First-principles data

orthorhombic LiK3P2O7 (C2221) | r2SCAN (remark: signs depend on the cell's orientation) | r41: 0.28 pm/V | r52: -0.19 pm/V | r63: 0.15 pm/V